Simulation summary

Formula, Symmetry, Method, Remark, Result
NaLi3Mg2Ge2Se8, "P1, No. 1", HSEsol, -, magnetic moment 0.00 μB/formula unit
La2MnSnO6, C2/m, DFT (PBEsol), another spin order may be lower, magnetic moment 5.0 μB per formula unit